Simulation summary

* cubic Nd2Pt2O7 in Fd-3m, temperature: 300, mass of: Pt, mass: 72.6: Boltzmann equation in the hybrid HSE06, with Pt's mass set to 72.6 direction-averaged lattice thermal conductivity κ_lat at 300 K from the HSE06 phonon BTE with one element's atomic mass altered 11.55 W/(m·K), lattice thermal conductivity along the most conductive direction at 300 K from the Boltzmann transport equation (HSE06, atomic mass of one element changed) 11.55 W/(m·K), smallest principal value of the HSE06 BTE lattice thermal conductivity tensor at 300 K with the mass of one element artificially altered 11.55 W/(m·K), κ_L,max/κ_L,min at 300 K (HSE06 phonon BTE, mass of one element altered) 1.00, average κ_L without isotope scattering at 300 K (HSE06 BTE, one element's mass modified) 11.71 W/(m·K), phonon ⟨Γ/ω⟩ at 300 K (HSE06, BTE, modified mass for one element) 1.47 %